DFT results

(PH4)Cl·3HF (R3) by r²SCAN, static, by perturbation theory => powder-averaged static SHG coefficient 1.51 pm/V, max. static d$_{eff}$ (all polarizations parallel) 2.24 pm/V